Calculated properties

PET-OMAD-S (machine-learned potential) predicts that Pb2STe (R-3m) has a unit cell volume (hexagonal axes, 12 atoms) of 353.1 Å³. r²SCAN predicts that ZrSi (Fm-3m) has a unit cell volume of 157.7 Å³ and a number of formula units Z of 4. PBEsol predicts that Sn2CSi (P21/m) has a unit cell volume of 168.2 Å³ and a number of formula units Z of 2. r2SCAN+rVV10 gives La6RhSb2 (P-62m) a unit cell volume of 278.2 Å³, a number of atoms in the cell of 9 and a volume per atom of 30.91 Å³. LDA gives MoInOCl4 (C2) (remark: doubtful) a unit cell volume of 285.6 Å³ and a number of atoms in the cell of 14. r²SCAN predicts that wurtzite GaAs has a unit cell volume (Z = 2) of 91.09 Å³. PBEsol gives CaPd3Si2 (P6/mmm) a unit cell volume (Z = 1) of 100.4 Å³. r²SCAN gives Ga2Al3NAs4 (R3m) a unit cell volume (hexagonal axes, Z = 3) of 604.5 Å³. r²SCAN predicts that Lu2ZnS4 (Fd-3m) has a unit cell volume of 1254 Å³ and a number of atoms in the cell of 56. LDA gives α-CaF2 a unit cell volume of 152.0 Å³, a number of formula units Z of 4 and a volume per atom of 12.66 Å³. PBEsol predicts that CsNaTe (P-6m2) has a unit cell volume (Z = 1) of 124.4 Å³. MACE-MPA-0 (machine-learned potential) gives Ru2Nb2C3 (C2/m) a unit cell volume (Z = 2) of 165.4 Å³.